Simulation summary

compound; space group; theory; electron mobility in the photodiode [cm²/Vs]; mobility μp of holes in the photodiode material [cm²/Vs]
Ga₄SnSb₂Se; #121; AMSET (on HSE06's bands); 4512.2; 349.7